crystal & space group & method & result \\
\hline
tetragonal AlW$_{5}$ & No. 123 & PBEsol & conventional cell volume 93.03 Å³; number of formula units Z 1; volume per atom 15.51 Å³ \\
orthorhombic Zn$_{3}$Pt$_{2}$Y & No. 44 & HSE06 & cell volume 202.9 Å³; number of atoms in the cell 12 \\